## Ge1 O6 Te1 Zn1 in P312, trigonal
r2SCAN shifted to the HSE06 gap results
n(0): 1.92
electronic dielectric constant: 3.70
n(589 nm): 1.96
long-wavelength refractive-index anisotropy: 0.073
birefringence at 589 nm: 0.073
Abbe number (νd): 41